Q: What does DFT (r2SCAN) give for an orthorhombic Zr8Bi(061) slab (space group Cmcm)?
A: The surface energy γ is 1.52 J/m^2.

Task: estimate the DFT (r2SCAN) result for a trigonal La6RhCo2(11-20) slab (space group P-31m) (10.4 Å slab).
Answer: surface energy γ 0.83 J/m^2

Task: estimate the DFT (LDA) result for a monoclinic Mg2La3In4(001) slab (space group C2/m) (17.2 Å slab) (remark: doubtful: it includes the strain energy of another functional's geometry).
Answer: surface energy γ 0.83 J/m^2

Q: What does r²SCAN+rVV10 give for the (11-20) surface of La3BiO2Se (space group R3m)?
A: The surface energy γ is 0.84 J/m^2.

Q: What does DFT (r2SCAN) give for the (110) surface of Ga7AlP8 (space group F-43m)?
A: The surface energy γ is 0.93 J/m^2.

Q: What does DFT (r2SCAN) give for an orthorhombic CoNi(111) slab (space group Pmma)?
A: The surface energy γ is 2.52 J/m^2.

Q: What does DFT (r2SCAN) give for a rhombohedral Ni3PtGa4(11-23) slab (space group R3) (spin-unpolarized)?
A: The surface energy γ is 1.52 J/m^2.

Q: What does PBEsol+SOC give for a tetragonal UOSe(100) slab (space group P4/nmm) (5.7 Å slab)?
A: The surface energy γ is 1.14 J/m^2.